DFT results

At the r2SCAN with HSE06 band edges level, Li on Sr's site in SrSiO3 in P-1 (site 2i at 0.41 0.77 0.35) (remark: further charges may be stable) shows an ε(0/-) − Ev of 1.61 eV and an Ec − ε(0/-) of 4.58 eV. According to HSE, a carbon substitutional on phosphorus in CuAu-ordered Ga2AsP has an ε(0/-) − Ev of 0.03 eV and an Ec − ε(0/-) of 1.86 eV. At the r2SCAN+rVV10 with HSE06 band edges level, a vacancy on the copper sublattice in AlCuBr4 in P-42c (remark: further charges may be stable) shows an ε(0/-) − Ev of 0.94 eV and an Ec − ε(0/-) of 3.05 eV. According to HSE, a nickel interstitial defect in amorphous O0.6In0.4 (mean over sites) (remark: this method failed its lab check; a learned potential made the glass; only 1 of 6 sites gave a value) has an ε(+/0) − Ev of 2.98 eV and an Ec − ε(+/0) of -0.77 eV. According to HSE, Ni on Cu's site in delafossite CuGaO2 in R-3m has an ε(+/0) − Ev of 0.57 eV, an Ec − ε(+/0) of 1.88 eV, an ε(0/-) − Ev of 2.38 eV and an Ec − ε(0/-) of 0.07 eV. At the HSE level, Al on Zn's site in BaCaZnP2 in Cmc21 shows an ε(+/0) − Ev of 1.18 eV and an Ec − ε(+/0) of 0.02 eV. At the r2SCAN with HSE06 band edges level, a vacancy on the oxygen sublattice in Y3LaO6 in C2 (site 4c at 0.11 0.4 0.7) (remark: further charges may be stable) shows an ε(2+/+) − Ev of 2.98 eV, an Ec − ε(2+/+) of 2.21 eV, an ε(+/0) − Ev of 4.08 eV and an Ec − ε(+/0) of 1.12 eV. At the HSE level, a nitrogen substitutional on selenium in In2ZnSe2S2 in P1 (site 1a at 0.13 0.64 0.73) shows an ε(0/-) − Ev of 1.12 eV and an Ec − ε(0/-) of 1.06 eV. According to r2SCAN with HSE06 band edges, a nitrogen substitutional on oxygen in hexagonal perovskite Ta4Ba5O15 (site 3e at 0.5 0 0) has an ε(+/0) − Ev of 1.26 eV, an Ec − ε(+/0) of 3.27 eV, an ε(0/-) − Ev of 1.59 eV and an Ec − ε(0/-) of 2.94 eV. At the r2SCAN+rVV10 with HSE06 band edges level, a vanadium substitutional on scandium in ScI3 in R-3 shows an ε(+/0) − Ev of 0.26 eV, an Ec − ε(+/0) of 2.78 eV, an ε(0/-) − Ev of 1.47 eV and an Ec − ε(0/-) of 1.57 eV. According to r2SCAN with HSE06 band edges, bismuth on the gallium site in GaBi25O39 in P1 (remark: further charges may be stable) has an ε(2+/+) − Ev of 1.27 eV, an Ec − ε(2+/+) of 2.16 eV, an ε(+/0) − Ev of 1.30 eV and an Ec − ε(+/0) of 2.12 eV. At the r2SCAN with HSE06 band edges level, a sulfur self-interstitial in 15R-ZnS shows an ε(+/0) − Ev of 0.68 eV, an Ec − ε(+/0) of 2.75 eV, an ε(0/2-) − Ev of 3.05 eV and an Ec − ε(0/2-) of 0.38 eV. According to DD-RSH-CAM, a vacancy on the oxygen sublattice in ZnLaPO in P4/nmm (remark: further charges may be stable) has an ε(2+/+) − Ev of 0.92 eV and an Ec − ε(2+/+) of 0.82 eV. According to HSE, a lithium substitutional on strontium in SrSi7P10 in P1 has an ε(+/0) − Ev of 0.29 eV, an Ec − ε(+/0) of 1.07 eV, an ε(0/-) − Ev of 0.46 eV and an Ec − ε(0/-) of 0.90 eV. According to r2SCAN+rVV10 with HSE06 band edges, a lead substitutional on thallium in TiTlLi3S4 in P-43m (remark: further charges may be stable) has an ε(+/0) − Ev of 2.66 eV and an Ec − ε(+/0) of 0.94 eV. According to r2SCAN with HSE06 band edges, a uranium self-interstitial in UK2O4 in I4/mmm (remark: further charges may be stable) has an ε(2+/0) − Ev of 2.43 eV and an Ec − ε(2+/0) of 1.49 eV. According to DD-RSH-CAM, a magnesium substitutional on scandium in Al3ScC3 in P6_3/mmc has an ε(0/-) − Ev of 0.00 eV and an Ec − ε(0/-) of 0.77 eV. According to r2SCAN with HSE06 band edges, Ru vacancy in FeSi-type RuSi in P213 has an ε(0/-) − Ev of 0.01 eV, an Ec − ε(0/-) of 0.73 eV, an ε(-/2-) − Ev of 0.04 eV and an Ec − ε(-/2-) of 0.70 eV. According to r2SCAN with HSE06 band edges, an arsenic substitutional on selenium in Sc2Se3 in C2/m (site 8j at 0.25 0.34 0.76) has an ε(0/-) − Ev of 0.37 eV and an Ec − ε(0/-) of 1.03 eV. According to r²SCAN, the complex formed by a magnesium substitutional on gallium and an iron substitutional on gallium in β-Ga2O3 has an ε(+/0) − Ev of 0.56 eV and an ε(0/-) − Ev of 1.01 eV. According to r2SCAN with HSE06 band edges, Mg on Cd's site in Mg2CdS3 in Fdd2 has an ε(+/0) − Ev of 0.07 eV and an Ec − ε(+/0) of 3.50 eV. At the r2SCAN with HSE06 band edges level, a cobalt substitutional on tantalum in TaInSr2O6 in C2/m shows an ε(0/-) − Ev of 1.70 eV, an Ec − ε(0/-) of 4.02 eV, an ε(-/2-) − Ev of 2.57 eV, an Ec − ε(-/2-) of 3.15 eV, an ε(2-/3-) − Ev of 3.79 eV and an Ec − ε(2-/3-) of 1.93 eV. At the r2SCAN with HSE06 band edges level, a hydrogen interstitial defect in Ga5P3Se3 in Pmm2 shows an ε(+/-) − Ev of 1.25 eV and an Ec − ε(+/-) of 0.34 eV. At the DD-RSH-CAM level, a hydrogen interstitial defect in M-TaHoO4 (remark: 4f levels left out) shows an ε(+/-) − Ev of 4.96 eV and an Ec − ε(+/-) of 2.01 eV.